YIrGa4Al [P4/mmm] / r²SCAN / formation energy per atom: -0.6 eV/atom
ScHfAu4 [C2/m] / r²SCAN / formation energy per atom: -0.8 eV/atom